First-principles data

Sr₂Bi₂O₅ [P2₁/m], Zn at the Bi position (site 2 of 2), site fraction 1/8 by PBE0 => computed gap between filled and empty levels 2.133 eV, net spin moment of the cell 1 μB, largest spin moment on one atom 0.442 μB
Ta₂WZrSe₈ [P3m1] by rSCAN => computed band gap 0.00 eV
MgPdPt [Pnma] by DFT (r2SCAN) => unscreened plasma energy of free electrons 4.33 eV, least unscreened plasma energy over polarisations 3.93 eV, plasmonic quality −ε1/ε2 at 633 nm 0.32, sunlight absorbed by an opaque piece 38 %, daylight through a 10 nm film 25 %, width of hyperbolic range 0.00 eV
Cu(001) coating on rock salt-type ScN(001) by r2SCAN+rVV10 (remark: this method failed its lab check) => work of separation 1.58 J/m², work of adhesion (at most twice the metal's surface energy) 1.58 J/m², contact angle 103 degrees
Nb2SiTe4 [P21/c], I on Te's site, site 4e at 0.12 0.73 0.88, in the growth that favours it most by r2SCAN+rVV10 with HSE06 band edges => formation energy with Fermi level at valence band top (charge +1) 1.33 eV, formation energy with Fermi level at valence band top (charge 0) 1.59 eV
β-indium iodate by GW (G0W0@r2SCAN) => computed least direct gap 5.26 eV, quasiparticle weight at valence top 0.76, quasiparticle weight at conduction bottom 0.82, computed band gap with spin-orbit coupling 5.15 eV, computed least direct gap with spin-orbit coupling 5.23 eV
IrO₂ (iridium oxide) [P4₂/mnm] by B3LYP => formation energy -0.91 eV per atom; vs lab value: formation enthalpy = -57.7 kcal/mol (TiO2 type, 298 K)
Rb₆OSI₂ [Fm-3m] by r2SCAN+rVV10 shifted to the HSE06 gap => direct absorption at 589 nm 1.5 per μm, efficiency of an ideal solar cell 0.5 μm thick by direct absorption 19.2 %